Calculated properties

* KTa<sub>2</sub>Te<sub>4</sub> (C2/m, no. 12): r2SCAN+rVV10 ħω_p 1.66 eV, v<sub>F</sub>,rms 2.46 ×10⁵ m/s, ρ<sub>0λ</sub> product 49.1 ×10⁻¹⁶ Ω m², lowest Drude plasma frequency 1.01 eV, ω<sub>p</sub>,max 2.39 eV, ρ × λ (best axis) 27.9 ×10⁻¹⁶ Ω m²
* Zr<sub>2</sub>TiSe<sub>3</sub>Te<sub>3</sub> (Cm, no. 8), two-dimensional (2D) nanosheet, 2 layers thick: rVV10 cleavage energy 0.43 J m⁻²
* SrCo<sub>2</sub>(AsO<sub>4</sub>)<sub>2</sub> (R-3, no. 148), T = 300 K: r2SCAN+U lattice thermal conductivity 1.3 W/m-K, lattice thermal conductivity κ<sub>pure</sub> of isotopically pure material 1.3 W/m-K, polycrystalline lattice thermal conductivity (100 nm grain size) 1.2 W/m-K, lattice thermal diffusivity (D<sub>lat</sub>) 0.50 mm²/s, volumetric heat capacity at constant volume 2.55 MJ/(m³ K)
* Rb<sub>4</sub>CaCl<sub>6</sub> (R-3c, no. 167): r2SCAN+rVV10 ΔE<sub>f</sub> -2.46 eV/atom
* La<sub>5</sub>Se<sub>5</sub>S<sub>2</sub> (C2/m, no. 12): r2SCAN+rVV10 electric field gradient (EFG) V<sub>zz</sub> at sulfur nuclei -1.78 ×10²¹ V/m², η<sub>Q</sub>(S) 0.07, absolute value of the nuclear quadrupole coupling constant of sulfur 2.98 MHz, highest S NQR frequency 1.49 MHz
* Pd2AgCuIn (R3m), neutral Ag vacancy, 35-atom cell: r2SCAN+D3(BJ) electronic density of states near the Fermi level (within about 0.4 eV) 0.487 states/eV per atom
* F-43m CdTe(100) on P-4m2 InGaSb2(001) [zincblende (100)], fit 4: HSE06 (remark: not checked against measurements) E<sub>v</sub>(CdTe) - E<sub>v</sub>(InGaSb<sub>2</sub>) -0.65 eV, E<sub>c</sub>(CdTe) - E<sub>c</sub>(InGaSb<sub>2</sub>) 0.54 eV
* V4W5Mo (C2/m): r²SCAN ⟨V<sub>Bader</sub>⟩(V) 10.9 Å³, ⟨V<sub>Bader</sub>⟩(W) 17.7 Å³, ⟨V<sub>Bader</sub>⟩(Mo) 16.3 Å³